## PbRbBr$_3$ (space group Cmcm)
r2SCAN+rVV10 results
valence-band separation E$_{v1}$ − E$_{v2}$: 0.39 eV

## K2Mg2InCl7 (space group I4/mmm)
r2SCAN+rVV10 results
valence-band separation E$_{v1}$ − E$_{v2}$: 0.71 eV

## PtAcBr (space group P$\bar{3}$m1)
r2SCAN+rVV10 results
valence-band separation E$_{v1}$ − E$_{v2}$: 0.71 eV

## H$_2$BOF$_3$·H$_2$O (space group P2$_1$/c)
r2SCAN+rVV10 results
valence-band separation E$_{v1}$ − E$_{v2}$: 0.00 eV